According to r2SCAN meta-GGA, tetragonal Ca2Pd3GeSi4 (P-4m2, No. 115) has a zz component of the Ca electric-field-gradient tensor in its principal axis system of 1.80 ×10²¹ V/m², an electric field gradient asymmetry η at the calcium nucleus of 0.41, a magnitude of CQ(Ca) of 1.77 MHz, a highest Ca NQR frequency of 0.374 MHz, a zz component of the Ge electric-field-gradient tensor in its principal axis system of -8.55 ×10²¹ V/m² and an electric field gradient asymmetry η at the germanium nucleus of 0.00.
According to r2SCAN meta-GGA, tetragonal NaSrZn2F8 (I-4, No. 82) has a zz component of the Na electric-field-gradient tensor in its principal axis system of 0.19 ×10²¹ V/m², an electric field gradient asymmetry η at the sodium nucleus of 0.00, a magnitude of CQ(Na) of 0.489 MHz, a highest Na NQR frequency of 0.245 MHz, a zz component of the Sr electric-field-gradient tensor in its principal axis system of 0.77 ×10²¹ V/m² and an electric field gradient asymmetry η at the strontium nucleus of 0.00.
At the r2SCAN meta-GGA level, orthorhombic KCuO2 (Cmcm, No. 63) shows a zz component of the K electric-field-gradient tensor in its principal axis system of 1.01 ×10²¹ V/m², an electric field gradient asymmetry η at the potassium nucleus of 0.01, a magnitude of CQ(K) of 1.47 MHz, a highest K NQR frequency of 0.737 MHz, a zz component of the Cu electric-field-gradient tensor in its principal axis system of -10.9 ×10²¹ V/m² and an electric field gradient asymmetry η at the copper nucleus of 0.19.
At the r2SCAN meta-GGA level, trigonal Ca2Ni4SnSi (P-3m1, No. 164) shows a zz component of the Si electric-field-gradient tensor in its principal axis system of 5.19 ×10²¹ V/m² and an electric field gradient asymmetry η at the silicon nucleus of 0.00.
According to r2SCAN meta-GGA, V2Ni6Ru (C2/m) has a zz component of the V electric-field-gradient tensor in its principal axis system of 0.29 ×10²¹ V/m², an electric field gradient asymmetry η at the vanadium nucleus of 0.69, a magnitude of CQ(V) of 0.366 MHz, a highest V NQR frequency of 0.075 MHz, a zz component of the Ru electric-field-gradient tensor in its principal axis system of -10.4 ×10²¹ V/m² and an electric field gradient asymmetry η at the ruthenium nucleus of 0.05.
At the r2SCAN meta-GGA level, SrLuSi4N7 (P63mc) shows a zz component of the Sr electric-field-gradient tensor in its principal axis system of -0.014 ×10²¹ V/m², an electric field gradient asymmetry η at the strontium nucleus of 0.00, a magnitude of CQ(Sr) of 0.101 MHz, a highest Sr NQR frequency of 0.017 MHz, a zz component of the Lu electric-field-gradient tensor in its principal axis system of -2.38 ×10²¹ V/m² and an electric field gradient asymmetry η at the lutetium nucleus of 0.00.
According to r2SCAN meta-GGA, MgRu5Al6 (Immm) has a zz component of the Mg electric-field-gradient tensor in its principal axis system of 1.30 ×10²¹ V/m², an electric field gradient asymmetry η at the magnesium nucleus of 0.82, a magnitude of CQ(Mg) of 6.24 MHz and a highest Mg NQR frequency of 1.70 MHz.
According to r2SCAN meta-GGA, TaPdGa (I4mm) has a zz component of the Ta electric-field-gradient tensor in its principal axis system of 12.0 ×10²¹ V/m², an electric field gradient asymmetry η at the tantalum nucleus of 0.00, a magnitude of CQ(Ta) of 923 MHz, a highest Ta NQR frequency of 198 MHz, a zz component of the Pd electric-field-gradient tensor in its principal axis system of -0.66 ×10²¹ V/m² and an electric field gradient asymmetry η at the palladium nucleus of 0.00.
According to r2SCAN meta-GGA, Na3Ag2Sn4 (C2/m) has a zz component of the Ag electric-field-gradient tensor in its principal axis system of 13.7 ×10²¹ V/m² and an electric field gradient asymmetry η at the silver nucleus of 0.09.
At the r2SCAN meta-GGA level, orthorhombic LiSmGe2 (Pnma, No. 62) shows a zz component of the Li electric-field-gradient tensor in its principal axis system of -0.02 ×10²¹ V/m².
According to r2SCAN+rVV10, monoclinic Ag2PoSe3 (C2/c, No. 15) has a zz component of the Po electric-field-gradient tensor in its principal axis system of 10.5 ×10²¹ V/m² and an electric field gradient asymmetry η at the polonium nucleus of 0.84.
According to r2SCAN+rVV10, Y2ZnSe4 (Fd-3m) has a zz component of the Y electric-field-gradient tensor in its principal axis system of 2.14 ×10²¹ V/m², an electric field gradient asymmetry η at the yttrium nucleus of 0.00, a zz component of the Zn electric-field-gradient tensor in its principal axis system of 0.00 ×10²¹ V/m², a zz component of the Se electric-field-gradient tensor in its principal axis system of 14.8 ×10²¹ V/m² and an electric field gradient asymmetry η at the selenium nucleus of 0.00.